DFT results

Au$_2$LaY$_2$Zn [I4mm, No. 107] was studied in vdW-DF-C09 (remark: doubtful: it includes the strain energy of another functional's geometry), where its ΔH$_{mix}$ relative to Y$_3$Au$_2$Zn (P4/mmm) and La$_3$Au$_2$Zn (P4/mmm) equals 17.58 meV per atom.